formula & symmetry & case & method & remark & result \\
\hline
EuSO$_{5}$H & P2$_{1}$/c, No. 14 & - & r2SCAN & - & magnetic moment on the europium atom 5.98 μB \\
RuAl6 & Cmcm & - & r2SCAN & - & Fermi-level density of states 0.26 per eV per atom \\
Au$_{4}$Pd$_{5}$ & C2/m, No. 12 & - & r2SCAN & - & Pd 4d PDOS at E$_{F}$ (states/eV/Pd atom) 1.21; Au 5d PDOS at E$_{F}$ (states/eV/Au atom) 0.27 \\
CaTe$_{2}$ & Pa-3, No. 205 & vacancy on the Te sublattice, in the growth that favours it most & r2SCAN+rVV10 with HSE06 band edges & further charges may be stable & energy of formation for net charge +2 with the electron chemical potential at the VBM 0.73 eV; energy of formation for net charge 0 with the electron chemical potential at the VBM 0.88 eV \\